First-principles data

rhombohedral NaFe$_5$O$_8$ (R3m) by r²SCAN => total magnetic moment per atom 0.71 μB per atom
PuB2C2 (P4/mbm) by r²SCAN => total magnetic moment per atom 0.00 μB per atom